Calculated properties

formula, symmetry, method, result
Fr2Cu3ZrF12, R-3m, r2SCAN meta-GGA, "unit cell volume (hexagonal axes, 54 atoms) 918.5 Å³"
NbNiGe, "P4/nmm, No. 129", LAK, unit cell volume 88.73 Å³; number of formula units Z 2
Ni2AuTe6, P-31m, DFT (PBEsol), conventional cell volume 208.7 Å³; number of atoms in the cell 9
La3RhGe, Pnma, r2SCAN meta-GGA, cell volume V (20 atoms) 581.0 Å³
IrCo5Ni4, "P3m1, No. 156", r2SCAN meta-GGA, unit cell volume (10 atoms) 112.5 Å³
WMoSe3Te, Pmn21, PBE+D3(BJ), volume of the conventional unit cell 251.2 Å³; number of formula units Z 2
La4AuAg2Ga, "R-3m, No. 166", DFT (PBEsol), "unit cell volume (hexagonal axes, 24 atoms) 624.2 Å³; volume per atom 26.01 Å³"
TaNi2Ru, P4/mmm, r2SCAN meta-GGA, cell volume V (Z = 1) 51.52 Å³